{"formula": "Hg3CdTe4", "sg": "Pmn21", "xc": "r2SCAN + SOC", "remark": "The undoped crystal's own electrons and holes change the coefficient by 10 μV/K or more up to 10¹⁹ per cm³ at 300 K, up to 10¹⁹ at 600 K and up to 10²⁰ at 900 K, and the second set's often at heavier doping and lower temperature too. Those values, of which some even have their sign reversed, hang on the gap, and on giving electrons and holes the same relaxation time. r2SCAN can close a real gap", "thermoelectric power of the undoped crystal at 300 K with density-of-states scattering [μV/K]": -81, "thermoelectric power of the undoped crystal at 600 K with density-of-states scattering [μV/K]": -60, "thermoelectric power of the undoped crystal at 900 K with density-of-states scattering [μV/K]": -53}
{"formula": "BaPdF4", "sg": "I4/mcm", "xc": "r2SCAN + SOC", "remark": "The undoped crystal's own electrons and holes change the coefficient by 10 μV/K or more up to 10¹⁸ per cm³ at 900 K, and the second set's often at heavier doping and lower temperature too. Those values hang on the gap, and on giving electrons and holes the same relaxation time. r2SCAN usually makes a gap too narrow. HSE06 gives these bands a gap of 3.75 eV; The holes are so heavy that they may hop rather than move in bands, which the calculation assumes", "thermoelectric power of the undoped crystal at 900 K with density-of-states scattering [μV/K]": -1027}
{"formula": "BaAuAs", "sg": "P63/mmc", "xc": "r2SCAN + SOC", "remark": "The undoped crystal's own electrons and holes change the coefficient by 10 μV/K or more up to 10²⁰ per cm³ at 300 K, up to 10²⁰ at 600 K and up to 10²⁰ at 900 K, and the second set's often at heavier doping and lower temperature too. Those values, of which some even have their sign reversed, hang on the overlap, and on giving electrons and holes the same relaxation time. r2SCAN can close a real gap", "thermoelectric power of the undoped crystal at 600 K with density-of-states scattering [μV/K]": -1, "thermoelectric power of the undoped crystal at 900 K with density-of-states scattering [μV/K]": 2}
{"formula": "MoTe4Br", "sg": "P-1, triclinic", "xc": "HSE06 + SOC", "thermoelectric power of the undoped crystal at 600 K with density-of-states scattering [μV/K]": -743, "thermoelectric power of the undoped crystal at 900 K with density-of-states scattering [μV/K]": -471}
{"formula": "TmBi2O4Br", "sg": "P4/mmm, tetragonal", "xc": "r2SCAN + SOC", "thermoelectric power of the undoped crystal at 900 K with density-of-states scattering [μV/K]": -933}
{"formula": "half-Heusler ErNiSb", "sg": "F-43m, cubic", "xc": "hybrid DFT (HSE06)", "thermoelectric power of the undoped crystal at 300 K with density-of-states scattering [μV/K]": 624, "thermoelectric power of the undoped crystal at 600 K with density-of-states scattering [μV/K]": 322, "thermoelectric power of the undoped crystal at 900 K with density-of-states scattering [μV/K]": 216}
{"formula": "BaAgSb", "sg": "P63/mmc, hexagonal", "xc": "r2SCAN + SOC", "remark": "The undoped crystal's own electrons and holes change the coefficient by 10 μV/K or more up to 10¹⁸ per cm³ at 300 K, up to 10¹⁹ at 600 K and up to 10¹⁹ at 900 K, and the second set's often at heavier doping and lower temperature too. Those values hang on the gap, and on giving electrons and holes the same relaxation time. r2SCAN usually makes a gap too narrow. HSE06 gives these bands a gap of 0.33 eV", "thermoelectric power of the undoped crystal at 300 K with density-of-states scattering [μV/K]": 225, "thermoelectric power of the undoped crystal at 600 K with density-of-states scattering [μV/K]": 128, "thermoelectric power of the undoped crystal at 900 K with density-of-states scattering [μV/K]": 95}
{"formula": "AgCd2GaS4", "sg": "I-42m, tetragonal", "xc": "r2SCAN + SOC", "thermoelectric power of the undoped crystal at 900 K with density-of-states scattering [μV/K]": -764}